According to r2SCAN+rVV10, Si substituting for Al (site 2 of 2) in Al4TiGeO10 (Amm2) (25% Si) (remark: doubtful) has a net magnetic moment of the simulation cell (spin only) of 1 Bohr magnetons.
At the WC level, a Cl dopant on a S site in Ag3VSSe3 (R3m) (1 out of 4) shows a net magnetic moment of the simulation cell (spin only) of 1 Bohr magnetons and a highest spin moment of any atom of 1.194 Bohr magnetons.
At the r2SCAN level, an I dopant on a S site (site 3 of 3) in La3AgSnS7 (P6_3) (1 out of 28) (remark: doubtful) shows a net magnetic moment of the simulation cell (spin only) of 1 Bohr magnetons.
According to r2SCAN, the neutral F self-interstitial in Na3GaF6 (sodium hexafluorogallate) (R-3) (supercell size: 30 atoms) has a net magnetic moment of the simulation cell (spin only) of 1 Bohr magnetons and a highest spin moment of any atom of 0.616 Bohr magnetons.
According to PBEsol, an As dopant on a Pb site (site 1 of 2) in Pb3O4 (lead(II,IV) oxide) (Pbam) (1 out of 12) (remark: doubtful) has a net magnetic moment of the simulation cell (spin only) of 0.333 Bohr magnetons and a highest spin moment of any atom of 0.058 Bohr magnetons.
According to r2SCAN, a Mn dopant on a Sn site in ilmenite-type zinc metastannate (R-3) (1 out of 8) has a net magnetic moment of the simulation cell (spin only) of 3 Bohr magnetons and a highest spin moment of any atom of 2.654 Bohr magnetons.
According to HSE06, a Nb dopant on a Mg site in MgV2O4 (I4_1/amd) (1 out of 4) (remark: not the ground state) has a net magnetic moment of the simulation cell (spin only) of 19 Bohr magnetons and a highest spin moment of any atom of 1.872 Bohr magnetons.
According to AM05, Mo substituting for Sn in pyrite-type SnO2 (Pa-3) (25% Mo) has a net magnetic moment of the simulation cell (spin only) of 0.000 Bohr magnetons and a highest spin moment of any atom of 0.000 Bohr magnetons.
At the optB88-vdW level, a Co dopant on a Zn site (site 1 of 2) in Zn3Ta2O8 (C2/c) (1 out of 6) shows a net magnetic moment of the simulation cell (spin only) of 3 Bohr magnetons and a highest spin moment of any atom of 2.517 Bohr magnetons.
At the PBEsol+D3(BJ) level, a C dopant on an O site in CdIn2O4 (cadmium indate) (I4_1/amd) (1 out of 16) (remark: doubtful: the moment doesn't fit the electron count, so bands are partly filled on this k-mesh) shows a net magnetic moment of the simulation cell (spin only) of 2.111 Bohr magnetons and a highest spin moment of any atom of 1.359 Bohr magnetons.
At the r2SCAN level, a neutral Cs-site vacancy in Cs2AuBi (Cmcm) (supercell size: 32 atoms) shows a net magnetic moment of the simulation cell (spin only) of 1 Bohr magnetons and a highest spin moment of any atom of 0.075 Bohr magnetons.
According to r2SCAN+D3(BJ), a neutral Ga-site vacancy (site 7 of 8) in ordered GaP0.125As0.5Sb0.375 (R3m) (supercell size: 48 atoms) (remark: doubtful) has a net magnetic moment of the simulation cell (spin only) of 1 Bohr magnetons.
According to PBEsol+U, an Au dopant on an In site in delafossite copper indium oxide (1 out of 7) has a net magnetic moment of the simulation cell (spin only) of 2 Bohr magnetons and a highest spin moment of any atom of 0.713 Bohr magnetons.
According to r2SCAN+D3(BJ), a Pb dopant on a Bi site (site 2 of 2) in ordered BiOCl0.5Br0.5 (P4mm) (1 out of 8) has a net magnetic moment of the simulation cell (spin only) of 0.999 Bohr magnetons and a highest spin moment of any atom of 0.211 Bohr magnetons.
At the LDA level, a Co dopant on a Ti site in karrooite (magnesium dititanate) (Cmcm) (1 out of 12) shows a net magnetic moment of the simulation cell (spin only) of 4.999 Bohr magnetons and a highest spin moment of any atom of 3.057 Bohr magnetons.
At the PBEsol level, a neutral Hf interstitial in MgHfNi2Bi2 (Fdd2) (24-atom cell) (remark: doubtful) shows a net magnetic moment of the simulation cell (spin only) of 0.233 Bohr magnetons and a highest spin moment of any atom of 0.072 Bohr magnetons.
At the BLYP level, a Li dopant on a Zn site (site 3 of 3) in ordered Mg0.25Zn0.75S0.75Te0.25 (Pm) (Li doping level: 8.33%) (remark: doubtful) shows a net magnetic moment of the simulation cell (spin only) of 0.258 Bohr magnetons and a highest spin moment of any atom of 0.070 Bohr magnetons.
At the PBEsol level, Si substituting for O in cubic BaZrO3 (Pm-3m) (4.17% Si) shows a net magnetic moment of the simulation cell (spin only) of 2 Bohr magnetons and a highest spin moment of any atom of 0.682 Bohr magnetons.
At the PBEsol level, W at a substitutional site (site 1 of 2) in germanium-III (1 out of 48) (remark: doubtful: the moment doesn't fit the electron count, so bands are partly filled on this k-mesh) shows a net magnetic moment of the simulation cell (spin only) of 1.245 Bohr magnetons and a highest spin moment of any atom of 0.692 Bohr magnetons.
At the optB88-vdW level, a P dopant on a S site (site 1 of 2) in Ba2CaB2S6 (C2/m) (1 out of 18) shows a net magnetic moment of the simulation cell (spin only) of 1 Bohr magnetons and a highest spin moment of any atom of 0.315 Bohr magnetons.
At the SCAN+rVV10 level, Te substituting for I (site 2 of 2) in I (Cmcm) (1 in 32) shows a net magnetic moment of the simulation cell (spin only) of 0.999 Bohr magnetons and a highest spin moment of any atom of 0.370 Bohr magnetons.
According to r2SCAN, an In dopant on a vanadium site in D022 VPt3 (I4/mmm) (1 out of 9) (remark: doubtful: two programs disagree under PBEsol) has a net magnetic moment of the simulation cell (spin only) of 7.353 Bohr magnetons and a highest spin moment of any atom of 1.399 Bohr magnetons.
According to optB86b-vdW, Au substituting for Cu in Rb2NaCuF6 (Fm-3m) (1 in 4) has a net magnetic moment of the simulation cell (spin only) of 4 Bohr magnetons and a highest spin moment of any atom of 1.061 Bohr magnetons.
According to r2SCAN+D3(BJ)-ATM, a N dopant on a S site (site 2 of 7) in Pt3SnSeS7 (P1) (1 out of 28) has a net magnetic moment of the simulation cell (spin only) of 1 Bohr magnetons and a highest spin moment of any atom of 0.720 Bohr magnetons.